Computed values

cubic B3P in Pa-3, #205 by r2SCAN -> volume 11.9 Å³ per atom
trigonal PtAgB2F8 in P-3m1, #164 by r2SCAN -> volume 14.2 Å³ per atom